Computed values

gallium aluminum nitride (GaAlN<sub>2</sub>) (space group P3m1, No. 156), N on the Ga site
functional: r²SCAN with HSE06 band edges
unpaired-electron count n<sub>unp</sub> at a net charge of +2: 0.00
unpaired-electron count n<sub>unp</sub> at a net charge of +1: 1
unpaired-electron count n<sub>unp</sub> at a net charge of 0: 0.00
unpaired-electron count n<sub>unp</sub> at a net charge of -1: 1
unpaired-electron count n<sub>unp</sub> at a net charge of -2: 0.00

TlSbP<sub>2</sub>Se<sub>6</sub> (space group P2<sub>1</sub>, No. 4), vacancy on the Se sublattice, Wyckoff position 2a (0.09, 0.7, 0.23)
functional: r²SCAN+rVV10 with HSE06 band edges
remark: further charges may be stable
unpaired-electron count n<sub>unp</sub> at a net charge of +2: 0.00
unpaired-electron count n<sub>unp</sub> at a net charge of +1: 1
unpaired-electron count n<sub>unp</sub> at a net charge of 0: 0.00